{"compound": "Rb3Mn2Se4", "space_group": "C2/c", "method": "r²SCAN+rVV10", "magnetic moment [μB/atom]": 0.00}
{"compound": "Ti3Mn2Rh", "space_group": "P4/mmm", "method": "r2SCAN", "magnetic moment [μB/atom]": 0.11}
{"compound": "Nb4ScTe8", "space_group": "P63/mmc", "method": "r²SCAN+rVV10", "magnetic moment [μB/atom]": 0.00}
{"compound": "Fe3Sr2O3Se2", "space_group": "Pbam", "method": "r2SCAN", "magnetic moment [μB/atom]": 0.00}
{"compound": "C16H20MnN8O6", "space_group": "P-1", "method": "r²SCAN+rVV10", "magnetic moment [μB/atom]": 0.10}
{"compound": "WZr3N6", "space_group": "Cmc21", "method": "HSE06", "magnetic moment [μB/atom]": 0.00}
{"compound": "Al8Mn4U", "space_group": "I4/mmm", "method": "r2SCAN", "magnetic moment [μB/atom]": 0.62}
{"compound": "BiKSe2", "space_group": "Fd-3m", "method": "r²SCAN+rVV10", "magnetic moment [μB/atom]": 0.00}
{"compound": "Pd2Gd5Sb", "space_group": "I4/mcm", "method": "r2SCAN", "magnetic moment [μB/atom]": 4.93}
{"compound": "ScMo2Al4", "space_group": "I4/mmm", "method": "r2SCAN", "magnetic moment [μB/atom]": 0.00}
{"compound": "GaInMn2La6S14", "space_group": "P3", "system": "AFM stacking of FM (0001) layers", "method": "HISS", "magnetic moment [μB/atom]": 0.00}
{"compound": "Sc3NbN4", "space_group": "P-3m1", "method": "r2SCAN", "magnetic moment [μB/atom]": 0.00}
{"compound": "Pt3CrTe8", "space_group": "C2/m", "method": "BEEF-vdW", "magnetic moment [μB/atom]": 0.24}
{"compound": "Pd14CoHf4Sc", "space_group": "P4/m", "method": "PBEsol", "remark": "the magnetic order is undecided", "magnetic moment [μB/atom]": 0.03}
{"compound": "TiZr2HfN", "space_group": "P4/mmm", "method": "r2SCAN", "magnetic moment [μB/atom]": 0.00}
{"compound": "C15H13Br2MnN3", "space_group": "P-1", "method": "r²SCAN+rVV10", "magnetic moment [μB/atom]": 0.00}
{"compound": "IrOsMo2N", "space_group": "Pmma", "method": "r2SCAN", "magnetic moment [μB/atom]": 0.00}
{"compound": "PuTl3K2O6", "space_group": "C2/m", "method": "r2SCAN", "magnetic moment [μB/atom]": 0.00}
{"compound": "CoNi2Al", "space_group": "P4/mmm", "system": "on the lattice of CoNi2Ga", "method": "r²SCAN+rVV10", "magnetic moment [μB/atom]": 0.53}
{"compound": "CuAcTeO6", "space_group": "P312", "method": "r2SCAN", "magnetic moment [μB/atom]": 0.00}
{"compound": "Mn7Ge", "space_group": "Fm-3m", "method": "PBEsol", "remark": "doubtful", "magnetic moment [μB/atom]": 0.85}
{"compound": "Co2ZnSi", "space_group": "P4/mmm", "method": "r2SCAN", "magnetic moment [μB/atom]": 0.00}
{"compound": "Al3Fe8Nb", "space_group": "P3m1", "method": "r2SCAN", "magnetic moment [μB/atom]": 1.40}
{"compound": "AlMoFe2", "space_group": "Fm-3m", "method": "r2SCAN", "magnetic moment [μB/atom]": 0.00}
{"compound": "IrSc2BiO8", "space_group": "Cmmm", "method": "r2SCAN", "magnetic moment [μB/atom]": 0.00}
{"compound": "CsEuCl3", "space_group": "Pm-3m", "method": "r²SCAN+rVV10", "magnetic moment [μB/atom]": 1.40}
{"compound": "V2Se3", "space_group": "R-3", "method": "r2SCAN", "magnetic moment [μB/atom]": 0.78}
{"compound": "ReV2S3Se3", "space_group": "Cm", "system": "same cell size and shape as Mo2ReS3Se3", "method": "rVV10", "magnetic moment [μB/atom]": 0.09}
{"compound": "TaTiMnO6", "space_group": "P42nm", "method": "r²SCAN+U", "magnetic moment [μB/atom]": 0.00}
{"compound": "AlZnGdGe2", "space_group": "P3m1", "method": "r2SCAN", "magnetic moment [μB/atom]": 0.00}
{"compound": "Mo4TcO14", "space_group": "P3m1", "method": "r²SCAN+U", "magnetic moment [μB/atom]": 0.00}
{"compound": "Cu2InAlSe2S2", "space_group": "C2", "method": "HSE06", "magnetic moment [μB/atom]": 0.00}